First-principles data

formula & space group & functional & unit cell volume [Å³] & number of atoms in the cell \\
\hline
Nb5Sn & No. 65 & r²SCAN+SOC & 222.1 & 12 \\